Crystal  Symmetry  Theory  Remark  Result
Hf2GeN4  P-3m1  SevenNet-0 (machine-learned potential)  doubtful: the cell is unstable against strain in DFT  C11 202.1 GPa; C12 102.7 GPa; C13 110.8 GPa; C33 298.8 GPa; C44 -22.41 GPa
KTaF6  R-3m  SevenNet-l3i5 (machine-learned potential)  -  C11 27.51 GPa; C12 23.32 GPa; C13 10.05 GPa; C33 16.56 GPa; C44 5.73 GPa
Re3B  Cmcm  DFT-r2SCAN  from a calculation that gave no moduli  C11 619 GPa; C12 280 GPa; C13 278 GPa; C33 595 GPa; C44 -19.0 GPa; C66 242 GPa
KCN  Pmmn  DFT-r2SCAN  in the model cell's axes, which needn't be the real crystal's  C11 28.5 GPa; C12 4.1 GPa; C13 20.4 GPa; C33 39.2 GPa
SiB6  Pm-3m  revPBE  from a calculation that gave no moduli  C11 396 GPa; C12 21.6 GPa; C13 21.6 GPa; C33 396 GPa; C44 -10.4 GPa; C66 -10.4 GPa
NaBH4  P42/nmc  rev-vdW-DF2  in the model cell's axes, which needn't be the real crystal's  C11 42.0 GPa; C12 8.1 GPa; C13 11.4 GPa; C33 46.3 GPa; C44 9.3 GPa; C66 8.6 GPa
Sb3S4  R-3m  DFT (LDA)  doubtful: the cell is unstable against strain in DFT  C11 67.97 GPa; C12 78.73 GPa; C13 37.00 GPa; C33 48.00 GPa; C44 24.70 GPa